Simulation summary

1. ordered Cd0.125Zn0.875Se in F-43m: DFT-r2SCAN mean linear thermal expansivity at 1000 K 8.4 ppm/K, mean linear thermal expansivity at 1300 K 8.4 ppm/K
2. ordered Mg0.5Zn0.5S in P-4m2: DFT-r2SCAN mean linear thermal expansivity at 1000 K 7.6 ppm/K, mean linear thermal expansivity at 1300 K 7.7 ppm/K